First-principles data

crystal; symmetry; functional; spin magnetisation [T]; lab value
hexagonal Fe2Ni7; P-62m, no. 189; r2SCAN + SOC; 1.25; -
tetragonal CrPt2Cu; P4/mmm, no. 123; r2SCAN + SOC; 0.69; -
ScCo2As2; P4/nmm; r2SCAN + SOC; 0.12; -
ScCo2NiC; P4/mmm; r2SCAN + SOC; 0.64; -
Co2MnGa; P4/mmm; r2SCAN + SOC; 1.12; Co2MnGa (L21, Fm-3m): saturation moment per atom 1.01 μB (spontaneous magnetisation at 4.2 or 5 K)
monoclinic Co2Pd8Pt; C2/m, no. 12; r2SCAN + SOC; 0.52; -
triclinic CuMg2(PO4)2; P-1, no. 2; r2SCAN + SOC; 0.08; -
VCoPdPt; I-4m2; r2SCAN + SOC; 0.06; -
tetragonal Ti5Mn4Au; P4/mmm, no. 123; r2SCAN + SOC; 0.17; -
tetragonal Fe3Pd2; P4/mmm, no. 123; r2SCAN + SOC; 1.71; -